Calculated properties

r2SCAN+SOC run on triclinic YCuW2O8 (P-1), positive charge carriers (holes) (remark: The undoped crystal's own electrons and holes change the coefficient by 10 μV/K or more up to 10¹⁸ per cm³ at 900 K, and the second set's often at heavier doping and lower temperature too. Those values hang on the gap, and on giving electrons and holes the same relaxation time. r2SCAN usually makes a gap too narrow. HSE06 gives these bands a gap of 2.35 eV) finished: highest power factor over relaxation time (300 K) = 7.1 ×10¹⁰ W/(m K² s), highest power factor over relaxation time (600 K) = 11 ×10¹⁰ W/(m K² s), highest power factor over relaxation time (900 K) = 10 ×10¹⁰ W/(m K² s)
HSE06+SOC run on monoclinic PZT 75/25 (Pb4Zr3TiO12) (Cm), electrons as charge carriers finished: highest power factor over relaxation time (300 K) = 6.0 ×10¹⁰ W/(m K² s), highest power factor over relaxation time (600 K) = 19 ×10¹⁰ W/(m K² s), highest power factor over relaxation time (900 K) = 30 ×10¹⁰ W/(m K² s)